{"compound": "hexagonal MgTi5Ga3", "space_group": "P63/mcm, No. 193", "method": "r²SCAN", "Bader partial charge averaged over Mg sites [e]": 1.46, "Bader partial charge averaged over Ti sites [e]": 0.87, "Bader partial charge averaged over Ga sites [e]": -1.93}
{"compound": "triclinic C18H15Cl3PSb", "space_group": "P-1, No. 2", "method": "r2SCAN+rVV10", "Bader partial charge averaged over C sites [e]": -0.14, "Bader partial charge averaged over Sb sites [e]": 1.51, "Bader partial charge averaged over P sites [e]": 1.84, "Bader partial charge averaged over H sites [e]": 0.07, "Bader partial charge averaged over Cl sites [e]": -0.61}
{"compound": "rhombohedral Ca4HgCdPb2", "space_group": "R-3m, No. 166", "method": "r²SCAN", "Bader partial charge averaged over Ca sites [e]": 1.34, "Bader partial charge averaged over Hg sites [e]": -1.08, "Bader partial charge averaged over Cd sites [e]": -0.85, "Bader partial charge averaged over Pb sites [e]": -1.72}
{"compound": "tetragonal YAgBi2", "space_group": "P4/nmm, No. 129", "method": "r2SCAN+rVV10", "Bader partial charge averaged over Y sites [e]": 1.64, "Bader partial charge averaged over Ag sites [e]": -0.27, "Bader partial charge averaged over Bi sites [e]": -0.69}
{"compound": "Ba2InGa2", "space_group": "C2/c", "method": "r²SCAN", "Bader partial charge averaged over Ba sites [e]": 1.15, "Bader partial charge averaged over In sites [e]": -0.61, "Bader partial charge averaged over Ga sites [e]": -0.84}
{"compound": "orthorhombic La2IrPtIn4", "space_group": "Amm2, No. 38", "method": "r²SCAN", "Bader partial charge averaged over La sites [e]": 1.46, "Bader partial charge averaged over Ir sites [e]": -1.58, "Bader partial charge averaged over Pt sites [e]": -1.58, "Bader partial charge averaged over In sites [e]": 0.06}
{"compound": "orthorhombic Y2RhPdGa4", "space_group": "Amm2, No. 38", "method": "r²SCAN", "Bader partial charge averaged over Y sites [e]": 1.69, "Bader partial charge averaged over Rh sites [e]": -1.28, "Bader partial charge averaged over Pd sites [e]": -1.19, "Bader partial charge averaged over Ga sites [e]": -0.23}
{"compound": "orthorhombic ScNiSi3", "space_group": "Cmmm, No. 65", "method": "r²SCAN", "Bader partial charge averaged over Sc sites [e]": 1.58, "Bader partial charge averaged over Ni sites [e]": -1.24, "Bader partial charge averaged over Si sites [e]": -0.11}
{"compound": "monoclinic C7H14AgF3O3S4Si", "space_group": "P21, No. 4", "method": "r2SCAN+rVV10", "Bader partial charge averaged over F sites [e]": -0.68}
{"compound": "Li2CaTa2O7", "space_group": "Cmcm", "method": "r²SCAN", "Bader partial charge averaged over Li sites [e]": 0.90, "Bader partial charge averaged over Ca sites [e]": 1.63, "Bader partial charge averaged over Ta sites [e]": 3.03, "Bader partial charge averaged over O sites [e]": -1.36}
{"compound": "monoclinic Sr6IrN", "space_group": "C2/m, No. 12", "method": "r2SCAN+rVV10", "Bader partial charge averaged over Sr sites [e]": 0.79, "Bader partial charge averaged over Ir sites [e]": -2.69, "Bader partial charge averaged over N sites [e]": -2.04}
{"compound": "tetragonal ZrPtCuSi2", "space_group": "I-4m2, No. 119", "method": "r²SCAN", "Bader partial charge averaged over Zr sites [e]": 1.64, "Bader partial charge averaged over Pt sites [e]": -1.79, "Bader partial charge averaged over Cu sites [e]": -0.02, "Bader partial charge averaged over Si sites [e]": 0.09}
{"compound": "Ca2MgAu4Si3", "space_group": "P-4m2", "method": "r²SCAN", "Bader partial charge averaged over Ca sites [e]": 1.45, "Bader partial charge averaged over Mg sites [e]": 1.57, "Bader partial charge averaged over Au sites [e]": -1.33, "Bader partial charge averaged over Si sites [e]": 0.28}
{"compound": "triclinic Sr4Fe3O10", "space_group": "P-1, No. 2", "method": "r2SCAN+U", "Bader partial charge averaged over Sr sites [e]": 1.62, "Bader partial charge averaged over Fe sites [e]": 1.90, "Bader partial charge averaged over O sites [e]": -1.22}
{"compound": "monoclinic Cd3(C4O4)2(OH)2", "space_group": "C2/m, No. 12", "method": "r2SCAN+rVV10", "Bader partial charge averaged over Cd sites [e]": 1.41, "Bader partial charge averaged over H sites [e]": 0.60, "Bader partial charge averaged over C sites [e]": 0.89, "Bader partial charge averaged over O sites [e]": -1.25}
{"compound": "monoclinic Rb3LaHo2Se6", "space_group": "C2/m, No. 12", "method": "r2SCAN+rVV10", "Bader partial charge averaged over Rb sites [e]": 0.79, "Bader partial charge averaged over La sites [e]": 1.85, "Bader partial charge averaged over Ho sites [e]": 1.91, "Bader partial charge averaged over Se sites [e]": -1.34}